Simulation summary

* MgZrRhIn in F-43m: r2SCAN+SOC direction-averaged hole mass mh (harmonic mean) 0.787 m_0
* Al2VAsO8 in F-43m: mBJ direction-averaged hole mass mh (harmonic mean) 1.966 m_0
* KAsTi2O6 in Amm2, at 6 GPa: WC direction-averaged hole mass mh (harmonic mean) 1.590 m_0
* CsRbAs2F8 in C2: MS0 (remark: doubtful) direction-averaged hole mass mh (harmonic mean) 7.520 m_0
* Na2InBiI6 in R3, -1% biaxial strain in the (0001) plane: mBEEF direction-averaged hole mass mh (harmonic mean) 0.434 m_0
* ordered PbZr0.5Ti0.5O3 in P4/mmm: revTPSS direction-averaged hole mass mh (harmonic mean) 0.437 m_0
* BiGaO3 in Pmc21: PBEsol direction-averaged hole mass mh (harmonic mean) 1.094 m_0, Hill shear modulus 52.52 GPa, Young's modulus (Voigt–Reuss–Hill average) 134.3 GPa, Poisson's ratio (Voigt–Reuss–Hill average) 0.278, speed of sound (longitudinal, polycrystalline) 4.490 km/s
* ordered Mg0.5Zn0.5WO4 in P2: LDA direction-averaged hole mass mh (harmonic mean) 2.136 m_0
* InGaAl4N3P3 in Cm: r2SCAN direction-averaged hole mass mh (harmonic mean) 0.477 m_0, highest phonon frequency at q = 0 for the cell used in the calculation 702.5 1/cm, enthalpy of mixing ΔH_mix from the Cm end members Ga2Al4N3P3 and In2Al4N3P3 -3.425 meV/atom
* Ba2CoZnO2S2 in P3m1: WC direction-averaged hole mass mh (harmonic mean) 1.266 m_0, largest on-site spin moment 2.259 μ_B
* GeBiTe3 in P-31m, 2D slab, 4 layers: r2SCAN+D3(BJ) direction-averaged hole mass mh (harmonic mean) 0.795 m_0
* YNaPb2S4 in P2/m: PBEsol direction-averaged hole mass mh (harmonic mean) 0.380 m_0
* Li2HgGeS2Se2 in Fmm2, +2% biaxial strain in the (001) plane, other dimensions held: HSE06 (remark: doubtful) direction-averaged hole mass mh (harmonic mean) 0.623 m_0
* R-Nb2O5, +1.5% biaxial strain in the (100) plane: r2SCAN+rVV10 direction-averaged hole mass mh (harmonic mean) 1.953 m_0, total energy per atom referenced to zero strain 4.516 meV/atom, avg. in-plane stress (+ = tension) 3.314 GPa
* Sr3W2O9 in R-3m: SOGGA11 (remark: doubtful) direction-averaged hole mass mh (harmonic mean) 1.611 m_0
* PtN2 in Pa-3, -0.8% biaxial strain in the (001) plane: HSE06 (remark: doubtful) direction-averaged hole mass mh (harmonic mean) 0.286 m_0
* Rb2AuBr in R-3m: PBEsol (remark: doubtful) direction-averaged hole mass mh (harmonic mean) 3.229 m_0
* ordered Cd0.25Hg0.5Zn0.25S0.75Se0.25 in Pm: r2SCAN direction-averaged hole mass mh (harmonic mean) 0.210 m_0, highest phonon frequency at q = 0 for the cell used in the calculation 304.6 1/cm, enthalpy of mixing ΔH_mix from the Pm end members Cd3ZnS3Se and Hg3ZnS3Se 0.076 meV/atom
* C46H26Br6N8O12 in P-1, at 2 GPa: vdW-DF2 (remark: doubtful) direction-averaged hole mass mh (harmonic mean) 4.978 m_0
* pyrite-type GeN2 in Pa-3, -1% uniaxial strain along [111]: r2SCAN (remark: doubtful) direction-averaged hole mass mh (harmonic mean) 0.491 m_0
* LaSbAs2O8 in I-4: BEEF-vdW direction-averaged hole mass mh (harmonic mean) 1.101 m_0
* CdTiTeO6 in P312: PBEsol (remark: doubtful) direction-averaged hole mass mh (harmonic mean) 1.942 m_0
* NaAgI6 in P-1, +0.75% biaxial strain in the (001) plane: AM05 (remark: doubtful: it relaxed to a cell whose proportions differ from the given one's by over 8%) direction-averaged hole mass mh (harmonic mean) 0.228 m_0, total energy per atom referenced to zero strain 0.197 meV/atom, avg. in-plane stress (+ = tension) 0.100 GPa
* ordered ZnSiAs0.5PSb0.5 in P1: PBEsol direction-averaged hole mass mh (harmonic mean) 0.184 m_0